Simulation summary

| Compound | Symmetry | System | Functional | Remark | Result |
|---|---|---|---|---|---|
| Mo2VC2 | R-3m | keeping the Ta2VC2 lattice | PBEsol | - | (ρλ)_c 9.940 10⁻¹⁶ Ω m² |
| LuH2O2Cl | Pnma | P incorporated on the O sublattice (site 1 of 2), substitution level 1/16 | DD-RSH-CAM | doubtful: the result may have an error that comes from the set-up or the analysis | largest atomic spin magnetic moment 0.107 Bohr magnetons |
| Ca2FeNb2O8 | C2/c | - | r2SCAN+U | - | magnetic moment per atom 0.31 μB/atom |
| CrRu3Si4 | R3 | - | r2SCAN | - | magnetic moment per atom 0.25 μB/atom |